First-principles data

- spinel Sn3N4, neutral N vacancy (V_N), 28-atom cell: PBEsol (remark: doubtful) net spin moment of the cell 0.333 μB, largest spin moment on one atom 0.042 μB
- InGa5As5Sb (P3m1), neutral Sb on the Ga site (Sb_Ga) (site 5 of 5), 36-atom cell: PBE+D3(BJ) (remark: doubtful) net spin moment of the cell 0.243 μB, largest spin moment on one atom 0.050 μB